Computed values

[r2SCAN meta-GGA] InZn2Hf (P4/mmm): unscreened intraband plasma energy = 5.11 eV, minimum Drude plasma frequency over polarization directions = 4.95 eV, energy of the lowest plasmon mode = 13.56 eV, fraction of incident sunlight absorbed by an opaque specimen = 46 %, visible light transmittance of a 10 nm film = 19 %, hyperbolic window width = 0.00 eV
[r²SCAN+rVV10 with HSE06 band edges] Mg2BaP2 (P-3m1), lithium dopant on a magnesium site (remark: further charges may be stable): unpaired-spin count for q = 0 = 1, unpaired-spin count for q = -1 = 0.00
[r2SCAN meta-GGA] AlPd2Pr(101) slab (Pnma): H2S adsorption energy ΔE_ads in the molecular state from r2SCAN = -0.76 eV
[r2SCAN meta-GGA] Mo2NiB2 (Immm): (1/ρ)(dρ/dT) at 300 K = 0.43 % per K, electrical resistivity at 77 K = 2.0 μΩ-cm, 8 nm wire resistivity at 300 K along the best of three axes = 38 μΩ-cm, current-weighted electron mean free path at 300 K = 7.9 nm, τ_Drude (300 K) = 18 fs, Wiedemann–Franz electronic thermal conductivity at 300 K = 31 W/m·K
[PBEsol+U+SOC] FeRbF6 (R-3m), at the lattice parameters of RbRuF6: magnetization M = 0.37 μ_B/atom
[HSE06 with spin–orbit coupling] Sn3O4 (P21/c), electrons: thermopower at 300 K for a doping level of 1e+18 cm⁻³ = -493 μV K⁻¹, thermopower at 300 K for a doping level of 1e+19 cm⁻³ = -297 μV K⁻¹, thermopower at 300 K for a doping level of 1e+20 cm⁻³ = -120 μV K⁻¹, thermopower at 300 K for a doping level of 1e+21 cm⁻³ = -25 μV K⁻¹
[r2SCAN meta-GGA] Ta2Mg3O8 (C2/c): modulus of rigidity = 47.1 GPa, elastic modulus = 124 GPa, Poisson ratio (ν) = 0.31, mass density = 5.84 g/cc, bulk modulus B = 107 GPa, elastic anisotropy (universal index) = 0.96
[r2SCAN meta-GGA] Ni7Mn3Ge2 (I4/mmm): V/N = 11.8 Å³ per atom
[Meep, on r²SCAN+rVV10 with the gap of HSE06] Sb4TeSe5 (P21/m): wire-grid extinction ratio (ER) at λ = 365 nm = 42.3 dB, WGP transmittance at 365 nm = 63 %
[r2SCAN meta-GGA] AuLaSi3 (P2/m): average Bader charge of La = 1.52 e, average Bader charge of Au = -1.18 e, average Bader charge of Si = -0.11 e
[r²SCAN+rVV10] Al2InCl8 (C2/m): average atomic basin volume of indium from Bader analysis = 20.2 Å^3, average atomic basin volume of aluminum from Bader analysis = 4.6 Å^3, average atomic basin volume of chlorine from Bader analysis = 33.8 Å^3
[HSE06 hybrid DFT] Sn3Bi2S8 (C2/m): computed band gap = 0.53 eV
[HSE06 hybrid DFT] CuEr2Ge4O12 (P-1): electronic dielectric constant = 3.23, refractive index = 1.80, birefringence = 0.069, below-bandgap Fresnel reflectance = 0.081, electronic dipole polarizability = 25.1 Å³ per formula unit
[HSE06 hybrid DFT] Ba3Sc2P4O16 (P21/c): computed smallest valence-to-conduction band separation at the same k-point = 6.81 eV, computed E_g (with SOC) = 6.81 eV
[r2SCAN meta-GGA] Re4Ge7 (P-4c2): ΔE_f = 0.07 eV atom⁻¹
[r²SCAN+U] Cr2YBaO8 (C2): bulk/shear modulus ratio = 2.38, longitudinal elastic wave velocity (v_l) = 4.77 km/s, transverse sound velocity = 2.48 km/s, average elastic wave velocity v_m = 2.77 km/s, Debye characteristic temperature = 320 K, minimal lattice thermal conductivity (k_min) = 0.81 W/m·K
[r²SCAN+rVV10] YPbCsO3 (P21/m): energy separation ΔE to the next valence band = 0.20 eV
[DFT (PBEsol)] SrTiO3 (R-3c), neutral O vacancy, 40-atom cell (remark: doubtful: the moment doesn't fit the electron count, so bands are partly filled on this k-mesh): total magnetic moment per cell = 1.186 μ_B, largest on-site spin moment = 0.153 μ_B
[r2SCAN meta-GGA] SnRh2LaP (P4/nmm): average atomic basin volume of lanthanum from Bader analysis = 21.3 Å^3, average atomic basin volume of rhodium from Bader analysis = 19.7 Å^3, average atomic basin volume of tin from Bader analysis = 21.1 Å^3, average atomic basin volume of phosphorus from Bader analysis = 16.3 Å^3
[r²SCAN with spin–orbit coupling] TbNaCs2Cl6 (Fm-3m), p-type conduction: highest power factor normalised by the relaxation time at 300 K = 25 ×10¹⁰ W/(m K² s), highest power factor normalised by the relaxation time at 600 K = 37 ×10¹⁰ W/(m K² s), highest power factor normalised by the relaxation time at 900 K = 41 ×10¹⁰ W/(m K² s)
[PET-OMAD-S (machine-learned potential)] Cu2Ca3 (P4/mbm), yttrium dopant on a calcium site (6-fold site), 1/18 substitution: energy of substitution = -0.12 eV
[r2SCAN meta-GGA] CuNiHfSi2 (I-4m2): average interband ε₂ between 800 and 2500 nm = 27
[rev-vdW-DF2] GaInS2 (P63mc), freestanding sheet, 1L: electron effective mass = 0.22 m₀
[r2SCAN meta-GGA] LaFeAsO (P4/nmm), (113) surface, ending in Fe2As1.5 (out of Fe2As2) over La, from the bulk band edges: surface ionisation energy = 3.73 eV